Calculated properties

formula  symmetry  functional  remark  magnetic moment [μB/formula unit]
monoclinic vanadium tetrachloride  #10  r²SCAN+U+rVV10  the magnetic order is undecided  1.0
tetragonal NpBiTe  #139  r²SCAN+rVV10  -  0.00
CrNi6Sb  P4/mmm  DFT-r2SCAN  doubtful: the cells may be in different spin or electronic states, so their differences needn't come from the stated change  2.91
Na4RuIrO6  C2  DFT-PBE  another spin order may be lower  3.00
hexagonal Ba12Br5F19  #189  DFT-r2SCAN  -  0.00
YPtCrO5  P-1  r²SCAN+U  the magnetic order is undecided  0.75
Li2GeVO5  P4/nmm  r²SCAN+rVV10  -  0.00
hexagonal RhBa  #194  r²SCAN+rVV10  -  0.73